With r²SCAN+U, with HSE06's ε∞, we obtain for AlNb₄O₁₆V₃ (Pmm2) a highest vibration at Γ, with the longitudinal shift of 845 cm⁻¹ and a largest principal refractive index of 2.34.